Compound, Space group, Theory, Magnetic moment per formula unit [μB]
LaNiInRuO6, P21/c, r2SCAN+U, 0.00
tetragonal silver copper titanium sulfide (Ag2Cu2TiS4), "I-42m, #121", r2SCAN+rVV10, 0.00